Computed values

When amorphous Ge22In17Te61 is calculated with r2SCAN+rVV10 (remark: a learned potential made the glass; this method failed its lab check; its conductivities tend to be low), the Allen-Feldman thermal conductivity (600 K) is 0.144 W/(m K).
We ran r2SCAN+rVV10 on amorphous C:H (59 at.% C and 41 at.% H, ρ = 1.643 g/cm³) (remark: a learned potential made the glass; this method failed its lab check; its conductivities tend to be low) and found that its Allen-Feldman thermal conductivity (100 K) is 0.313 W/(m K), its Allen-Feldman thermal conductivity (150 K) is 0.480 W/(m K), its Allen-Feldman thermal conductivity (200 K) is 0.628 W/(m K), its Allen-Feldman thermal conductivity (250 K) is 0.755 W/(m K), its Allen-Feldman thermal conductivity (400 K) is 1.03 W/(m K) and its Allen-Feldman thermal conductivity (500 K) is 1.14 W/(m K).
When amorphous Hf18.4Si8.3Al8O65.3 is calculated with r2SCAN+rVV10 (remark: a learned potential made the glass; this method failed its lab check; its conductivities tend to be low), the Allen-Feldman thermal conductivity (600 K) is 0.885 W/(m K).
When amorphous Zr68Hf16Y16 oxide is calculated with r2SCAN+rVV10 (remark: a learned potential made the glass; this method failed its lab check; its conductivities tend to be low), the Allen-Feldman thermal conductivity (600 K) is 1.15 W/(m K).
When amorphous Sb43Si20Te37 is calculated with r2SCAN+rVV10 (remark: a learned potential made the glass; this method failed its lab check; its conductivities tend to be low), the Allen-Feldman thermal conductivity (600 K) is 0.132 W/(m K).
When amorphous Ta21.7Ti5.1Si3O70.3 is calculated with r2SCAN+rVV10 (remark: a learned potential made the glass; this method failed its lab check; its conductivities tend to be low), the Allen-Feldman thermal conductivity (600 K) is 0.834 W/(m K).
We ran r2SCAN+rVV10 on amorphous In21.2Ga14.5Hf3.5O60.7 (remark: a learned potential made the glass; this method failed its lab check; its conductivities tend to be low) and found that its Allen-Feldman thermal conductivity (100 K) is 0.439 W/(m K), its Allen-Feldman thermal conductivity (150 K) is 0.581 W/(m K), its Allen-Feldman thermal conductivity (200 K) is 0.680 W/(m K), its Allen-Feldman thermal conductivity (250 K) is 0.749 W/(m K), its Allen-Feldman thermal conductivity (400 K) is 0.856 W/(m K) and its Allen-Feldman thermal conductivity (500 K) is 0.888 W/(m K).
We ran r2SCAN+rVV10 on amorphous In72Zn17Al11 oxide (remark: a learned potential made the glass; this method failed its lab check; its conductivities tend to be low) and found that its Allen-Feldman thermal conductivity (600 K) is 0.874 W/(m K).
We ran r2SCAN+rVV10 on amorphous Sn18.7Si9.4Zn7.9O64 (remark: a learned potential made the glass; this method failed its lab check; its conductivities tend to be low) and found that its Allen-Feldman thermal conductivity (600 K) is 0.764 W/(m K).
When amorphous In85Si15 oxide is calculated with r2SCAN+rVV10 (remark: a learned potential made the glass; this method failed its lab check; its conductivities tend to be low), the Allen-Feldman thermal conductivity (100 K) is 0.412 W/(m K), the Allen-Feldman thermal conductivity (150 K) is 0.535 W/(m K), the Allen-Feldman thermal conductivity (200 K) is 0.618 W/(m K), the Allen-Feldman thermal conductivity (250 K) is 0.674 W/(m K), the Allen-Feldman thermal conductivity (400 K) is 0.759 W/(m K) and the Allen-Feldman thermal conductivity (500 K) is 0.784 W/(m K).
We ran r2SCAN+rVV10 on amorphous Hf–Al–O–N (23.5 at.% Hf, 17.7 at.% Al, 29.4 at.% O and 29.4 at.% N) (remark: a learned potential made the glass; this method failed its lab check; its conductivities tend to be low) and found that its Allen-Feldman thermal conductivity (600 K) is 0.949 W/(m K).
When amorphous BCN:H (18 at.% B, 60 at.% C, 17 at.% N and 5 at.% H, ρ = 2.467 g/cm³) is calculated with r2SCAN+rVV10 (remark: a learned potential made the glass; this method failed its lab check; its conductivities tend to be low), the Allen-Feldman thermal conductivity (600 K) is 2.65 W/(m K).
When amorphous Nb17.5La15.5O67 is calculated with r2SCAN+rVV10 (remark: a learned potential made the glass; this method failed its lab check; its conductivities tend to be low), the Allen-Feldman thermal conductivity (600 K) is 0.797 W/(m K).
We ran r2SCAN+rVV10 on amorphous Hf–Sc–O–N (26.4 at.% Hf, 14.2 at.% Sc, 29.7 at.% O and 29.7 at.% N) (remark: a learned potential made the glass; this method failed its lab check; its conductivities tend to be low) and found that its Allen-Feldman thermal conductivity (600 K) is 0.958 W/(m K).
When amorphous Si65N25H10 at 2.243 g/cm³ is calculated with r2SCAN+rVV10 (remark: a learned potential made the glass; this method failed its lab check; its conductivities tend to be low), the Allen-Feldman thermal conductivity (600 K) is 0.784 W/(m K).
When amorphous Si oxynitride with 38% N is calculated with r2SCAN+rVV10 (remark: a learned potential made the glass; the cells have voids; this method failed its lab check; its conductivities tend to be low), the Allen-Feldman thermal conductivity (600 K) is 1.40 W/(m K).
When amorphous Hf–Y–O–N (19.8 at.% Hf, 17.5 at.% Y, 56.4 at.% O and 6.3 at.% N) is calculated with r2SCAN+rVV10 (remark: a learned potential made the glass; this method failed its lab check; its conductivities tend to be low), the Allen-Feldman thermal conductivity (100 K) is 0.430 W/(m K), the Allen-Feldman thermal conductivity (150 K) is 0.585 W/(m K), the Allen-Feldman thermal conductivity (200 K) is 0.696 W/(m K), the Allen-Feldman thermal conductivity (250 K) is 0.773 W/(m K), the Allen-Feldman thermal conductivity (400 K) is 0.892 W/(m K) and the Allen-Feldman thermal conductivity (500 K) is 0.927 W/(m K).
We ran r2SCAN+rVV10 on amorphous Al–La–O–N (43.2 at.% Al, 2.3 at.% La, 27.3 at.% O and 27.3 at.% N) (remark: a learned potential made the glass; this method failed its lab check; its conductivities tend to be low) and found that its Allen-Feldman thermal conductivity (100 K) is 0.496 W/(m K), its Allen-Feldman thermal conductivity (150 K) is 0.821 W/(m K), its Allen-Feldman thermal conductivity (200 K) is 1.07 W/(m K), its Allen-Feldman thermal conductivity (250 K) is 1.26 W/(m K), its Allen-Feldman thermal conductivity (400 K) is 1.57 W/(m K) and its Allen-Feldman thermal conductivity (500 K) is 1.67 W/(m K).
When amorphous Zn21.4Sn11.7Ga8.8O58.1 is calculated with r2SCAN+rVV10 (remark: a learned potential made the glass; this method failed its lab check; its conductivities tend to be low), the Allen-Feldman thermal conductivity (600 K) is 0.921 W/(m K).
When amorphous Hf56Si26La18 oxide is calculated with r2SCAN+rVV10 (remark: a learned potential made the glass; this method failed its lab check; its conductivities tend to be low), the Allen-Feldman thermal conductivity (600 K) is 0.785 W/(m K).